DFT results

Ho3Fe4Ge4 (space group Immm) by DFT-r2SCAN -> C* (CIE L*C*h) 4, lightness in CIE L*a*b* colour space 75.7, color coordinate a* 0.00, b* color value (+ yellow, − blue) 4, minimum plasma energy over polarizations 1.32 eV, plasma frequency anisotropy ω_p,mid/ω_p,max along the principal axes 0.61